Crystal	Symmetry	Functional	Bulk modulus [GPa]
LaAgIn	P-62m, no. 189	DFT-r2SCAN	64